Simulation summary

| crystal | theory | shortest distance across [Å] | interface dipole [eV] |
|---|---|---|---|
| cubic Sc3InN (110)/tetragonal ZnGeAs2 (110) stack | r²SCAN+rVV10 | 2.60 | -1.86 |